First-principles data

r2SCAN+rVV10 run on Ir6Sn5B2 in P-62m finished: E_form = -0.31 eV/atom
r2SCAN meta-GGA run on MgGeAs in Cmcm finished: magnetic moment = 0.00 Bohr magnetons per atom
PBEsol on HSE06 bands + SOC run on delafossite silver indium oxide in No. 166 finished: electron mobility averaged over all directions at 300 K = 344.9 cm²/(V s), basal-plane electron mobility at 300 K = 305.5 cm²/(V s), μe,∥c (300 K) = 423.7 cm²/(V s), isotropically averaged hole mobility (T = 300 K) = 17.32 cm²/(V s), μh (⊥ c, 300 K) = 18.73 cm²/(V s), μh (∥ c, 300 K) = 14.52 cm²/(V s) [lab value: AgInO2 (delafossite, R-3m): electron mobility = 1.4 cm²/(V s) (film, 3.3e+20 carriers per cm³, 298 K, Hall mobility, Sn-doped, degenerate n-type), electron mobility = 1.4 cm²/(V s) (film, 3.3e+20 carriers per cm³, 298 K, Hall mobility, n-type, Sn doped)]
r2SCAN+rVV10 run on PbI2 in Fd-3m finished: ρ_calc = 5.94 g/cc, formation energy with respect to competing phases = -729 meV atom⁻¹, cohesive energy = 2.73 eV/atom [lab value: PbI2 (P-3m1): density = 6.16 g/cm³ (specific gravity), cohesive energy = 1.97 eV per atom]
r2SCAN meta-GGA run on ThMn2AlSi2 in Cmmm finished: E_form = -0.43 eV/atom
r2SCAN meta-GGA run on IrAl4Si in I4/mcm finished: computed VBM–CBM gap = 0.00 eV
r2SCAN+rVV10 run on Sn3Sr2Li in No. 59 finished: charge-current spin polarization Pj (majority spin positive) = 0.0 %, √⟨v_F²⟩ = 7.62 10⁵ m/s, lowest intraband plasma frequency over all polarization directions = 1.02 eV, bulk resistivity times mean free path, ρ0λ = 30.8 10⁻¹⁶ Ω m², resistivity–mean free path product along the most favorable axis = 18.3 10⁻¹⁶ Ω m², ρ0λ along the worst transport axis = 276.1 10⁻¹⁶ Ω m²
r2SCAN meta-GGA run on SrBa2TeO6 in No. 12 finished: ρ_calc = 6.12 g/cc, cohesive energy = 5.08 eV/atom
PBEsol on HSE06 bands + SOC run on ordered Sc0.5Ga0.5N in No. 156 finished: electron mobility averaged over all directions at 300 K = 684.9 cm²/(V s), basal-plane electron mobility at 300 K = 848.2 cm²/(V s), μe,∥c (300 K) = 358.2 cm²/(V s), mean electron mobility in the plane of strain at 300 K = 848.2 cm²/(V s), electron mobility perpendicular to the strained plane at 300 K = 358.2 cm²/(V s)
r2SCAN meta-GGA run on Hg3Sb2OF6 in No. 5 finished: E_form = -1.70 eV/atom
VASP (PBEsol) run on Ga-doped SiGe (30% Ge, [Ga] = 10^19.6 cm⁻³) grown at 900 °C finished: log₁₀ of the hole density in cm⁻³ = 19.60, acceptor depth = 0.0277 eV, log₁₀ solid solubility (cm⁻³) = 20.42, solute supersaturation Δμ = -0.282 eV
r2SCAN meta-GGA run on V2BaN4 in No. 82 finished: ρ_calc = 3.98 g/cc, cohesive energy = 5.48 eV/atom
r2SCAN meta-GGA run on CaCu4MgO8 in I-4 finished: magnetic moment = 0.00 Bohr magnetons per atom
r2SCAN+rVV10 run on ordered AuI0.75Cl0.25 in No. 35 finished: static εr = 7.2
HSE06 hybrid DFT run on ZrSiSe in P4/nmm finished: computed VBM–CBM gap = 0.00 eV
DFT (PBE) run on LaBiGa2O6 in P-3m1 finished: lowest zone-center optical phonon frequency (negative if imaginary) = 59.38 1/cm